First-principles data

r2SCAN meta-GGA run on Nb2BeB (#38) finished: electrons per atom (filled shells, Nb 4d) = 4.0, band centre from the Fermi level (filled shells, Nb 4d) = -1.96 eV, electrons per atom (filled shells, B 2p) = 2.5, band centre from the Fermi level (filled shells, B 2p) = -2.75 eV